At the r²SCAN level, tetragonal YOCl (P4/nmm) (at 600 K) shows a median speed (heat carriers along the best direction) of 2.6 km/s and a median lifetime (heat carriers along the best direction) of 0.85 ps. At the r²SCAN+U level, CaMnRuO6 (P312, trigonal) (at a temperature of 300 K) shows a median speed (heat carriers along the worst direction) of 2.1 km/s and a median lifetime (heat carriers along the worst direction) of 7.9 ps. According to r²SCAN, TiAl3 (I4/mmm) (at 600 K) has a median speed (heat carriers along the best direction) of 2.6 km/s and a median lifetime (heat carriers along the best direction) of 4.0 ps. At the r²SCAN+rVV10 level, KLaS2 (R-3m, rhombohedral) (at a temperature of 600 K) shows a median speed (heat carriers along the worst direction) of 1.6 km/s and a median lifetime (heat carriers along the worst direction) of 11 ps. At the r²SCAN level, ZrTeO5 (C2/c, monoclinic) (at a temperature of 300 K) shows a median speed (heat carriers along the best direction) of 5.3 km/s and a median lifetime (heat carriers along the best direction) of 7.0 ps. According to r²SCAN, Ba4Mg(CN2)4F2 (P21/c, monoclinic) (at a temperature of 300 K) has a median speed (heat carriers) of 2.3 km/s. According to r²SCAN, SrGa2S4 (Cccm, orthorhombic) (at a temperature of 600 K) has a median speed (heat carriers along the worst direction) of 1.8 km/s and a median lifetime (heat carriers along the worst direction) of 7.4 ps. At the r²SCAN+rVV10 level, W3MoTe6Se2 (P-6m2, hexagonal) (at a temperature of 300 K) shows a median speed (heat carriers along the worst direction) of 1.3 km/s and a median lifetime (heat carriers along the worst direction) of 170 ps. At the r²SCAN+rVV10 level, Sr2ZnBiAs (Cmc21, orthorhombic) (at a temperature of 600 K) shows a median speed (heat carriers along the best direction) of 1.2 km/s and a median lifetime (heat carriers along the best direction) of 4.5 ps. At the r²SCAN level, CsPbPO4 (Pnma) (at 300 K) shows a median speed (heat carriers) of 1.4 km/s and a median lifetime (heat carriers) of 4.0 ps. At the r²SCAN level, YMoN3 (Cmcm, orthorhombic) (at a temperature of 300 K) shows a median speed (heat carriers along the best direction) of 2.9 km/s and a median lifetime (heat carriers along the best direction) of 10 ps. According to r²SCAN+rVV10, Sr3MnAs3 (Pnma, orthorhombic) (at a temperature of 600 K) has a median speed (heat carriers along the best direction) of 1.5 km/s and a median lifetime (heat carriers along the best direction) of 2.9 ps.